Simulation summary

With DFT-r2SCAN, we obtain for copper(I) phosphate (Cu3PO4) (P-43m) (remark: has imaginary modes) a lowest phonon frequency ω_min (imaginary shown as negative) of -168 1/cm. With DFT-r2SCAN, we obtain for a dilute Al solute in LaNiSn (Pnma) (remark: it replaces Sn; with a chemical potential of -0.92 eV for the replaced atom) an E_sol relative to the pure solute element of -0.31 eV. Calculations on uranium oxytribromide (UOBr3) (P42/mnm) with r2SCAN+rVV10 yield an electron mass m* in the basal (ab) plane of 28 m0. Calculations on the (010) surface of Ba2GaSbS5 (Pnma) (ending in Ba over S) with r2SCAN+rVV10 yield an outward shift δz of outer Ba atoms with respect to mid-slab of -0.39 Å. With r2SCAN+rVV10, we obtain for KLiSbCl6 (P-31c) an energy above the ground-state hull of 65 meV per atom, an E_coh per atom of 2.98 eV/atom, a volumetric mass density of 2.53 g/cm^3 and an E_form (SOC) of -1.506 eV/atom. Calculations on CrCo2Os (Cmcm) with DFT-r2SCAN yield a resistivity × MFP, worst axis of 21.8 ×10⁻¹⁶ Ω m² and a transport spin polarization of 24 %. Calculations on Fm-3m YH2(111) on C2/c Ta2O5(100) with r2SCAN+rVV10 yield a minimum distance across the interface d_min of 2.00 Å and an interface dipole (ID) of -1.65 eV. Calculations on Nb3B4 (Immm) with DFT-r2SCAN yield a free-carrier plasma frequency of 5.68 eV, an rms band velocity at the Fermi level of 6.85 ×10⁵ m/s, a ρ0λ product of 10.9 ×10⁻¹⁶ Ω m², a lowest free-carrier plasma energy of 5.28 eV, a largest principal plasma frequency of 6.26 eV and a figure of merit ρλ along the optimal transport axis of 8.87 ×10⁻¹⁶ Ω m². Calculations on BaPbSnCl6 (P42nm) with r2SCAN+rVV10 yield a Bader volume averaged over Ba sites of 28.0 Å³, a Bader volume averaged over Pb sites of 24.7 Å³, a Bader volume averaged over Sn sites of 22.6 Å³ and a Bader volume averaged over Cl sites of 36.6 Å³. Calculations on Li5Y3 (Amm2) with DFT-PBEsol (remark: doubtful: the cell and its end members may not have kept one structure) yield an enthalpy of mixing ΔH_mix with respect to pure P63/mmc lithium and P63/mmc yttrium of 183.5 meV per atom. Calculations on La2RuIr3As4 (P-4m2) with DFT-r2SCAN yield an electric field gradient Vzz at La of -0.51 ×10²¹ V/m², an electric field gradient asymmetry η at the lanthanum nucleus of 0.71, a La quadrupolar coupling constant CQ (absolute value) of 2.52 MHz, a max. NQR freq. (La) of 0.512 MHz, an electric field gradient Vzz at Ru of -5.63 ×10²¹ V/m² and an electric field gradient asymmetry η at the ruthenium nucleus of 0.00. Calculations on C9H14AgN5S3 (P63/m) with r2SCAN+rVV10 yield an electron mass m* in the basal (ab) plane of 0.86 m0 and an electron m* (∥ c) of 5.9 m0. With DFT-r2SCAN, we obtain for V2NiGa (F-43m) (remark: the magnetic order is undecided) a maximum local magnetic moment of 1.50 μB, a saturation magnetization of 0.00 T, an absolute value of the spin polarization at EF of 0.00 % and a lowest energy among non-FM spin configurations, referenced to FM of -15 meV per magnetic atom. Calculations on CsCu2F7 (C2/c) with DFT-r2SCAN yield a Cu quadrupolar coupling constant CQ (absolute value) of 137 MHz and a max. NQR freq. (Cu) of 68.6 MHz. With DFT-HSE06, we obtain for spinel germanium nitride (-2% strain applied along the [001] axis) a lowest q = 0 optical phonon frequency ν_opt (minus sign if imaginary) of 148.5 1/cm. With DFT-r2SCAN, we obtain for ScNiRu2C (P4/mmm) an electric field gradient Vzz at Sc of -1.49 ×10²¹ V/m², an electric field gradient asymmetry η at the scandium nucleus of 0.00, a Sc quadrupolar coupling constant CQ (absolute value) of 7.94 MHz, a max. NQR freq. (Sc) of 1.70 MHz, an electric field gradient Vzz at Ni of 3.74 ×10²¹ V/m² and an electric field gradient asymmetry η at the nickel nucleus of 0.00. With r2SCAN with HSE06 band edges, we obtain for SrY2O4 (Fd-3m) a p-type Fermi-level pinning energy relative to the valence band maximum of 1.45 eV and an EC − EF at the n-type dopability limit of 0.20 eV. Calculations on the CsNdIr4Si4 (001) surface (P4/nmm) with DFT-r2SCAN yield a surface formation energy of 0.35 J m⁻². With DFT-r2SCAN, we obtain for CuNb8Mo3O30(O2) (P1) a modulus of rigidity (G) of 41 GPa and a Young's modulus of 110 GPa. Calculations on Sc3Pd2Al3Si (P-62m) with DFT-r2SCAN yield a Sc 3d projected DOS at the Fermi level (states/eV per Sc atom) of 0.51, a Pd 4d projected DOS at the Fermi level (states/eV per Pd atom) of 0.097, an Al 3p projected DOS at the Fermi level (states/eV per Al atom) of 0.21 and a Si 3p projected DOS at the Fermi level (states/eV per Si atom) of 0.081. With DFT-r2SCAN, we obtain for TiTa2B6 (P6/mmm) (remark: metallic, and in good metals electrons carry most of the heat) a Wiedemann–Franz electronic thermal conductivity at 300 K of 120 W/m-K, a B/G ratio of 1.23, a longitudinal sound velocity of 7.97 km/s, a transverse wave speed cT of 4.97 km/s, an average sound velocity of 5.48 km/s, a ΘD of 787 K and a κ_min of 2.3 W/m-K. With DFT-r2SCAN, we obtain for Na5LuMo4O16 (I41/a) an elastic tensor component C11 of 97.1 GPa, an elastic tensor component C12 of 35.8 GPa, an elastic tensor component C13 of 42.0 GPa, an elastic tensor component C33 of 86.4 GPa, an elastic tensor component C44 of 24.7 GPa and an elastic tensor component C66 of 23.1 GPa. Calculations on CsBeAs (C2/m) with r2SCAN+rVV10 yield a Bader volume averaged over Cs sites of 37.5 Å³, a Bader volume averaged over Be sites of 3.2 Å³ and a Bader volume averaged over As sites of 44.8 Å³. With DFT-PBEsol, we obtain for TiAuIn2 (P4/mmm) (-3.6% uniaxial strain along [001]) a lowest q = 0 optical phonon frequency ν_opt (minus sign if imaginary) of 58.16 1/cm.